First-principles data

When CsFe2S3 in Cmcm (at 300 K) is calculated with r2SCAN+rVV10, the a-axis κ_ph within one 100 nm crystallite is 0.76 W/m·K, the b-axis lattice thermal conductivity of a single 100 nm grain is 0.52 W/m·K and the c-axis κ_ph within one 100 nm crystallite is 4.0 W/m·K.
When Ag6TiF12 in R-3 is calculated with r2SCAN, the DOS(E_F) is 0.44 per eV per atom.
When a neutral interstitial O atom in Mg3PtPd2Zn3 in P-62m (27 atoms per supercell, pure elements as reference) is calculated with PBEsol, the formation enthalpy is -2.14 eV.
When Sc5Pt4In in P4/mmm is calculated with r2SCAN, the formation energy per atom is -1.15 eV atom⁻¹.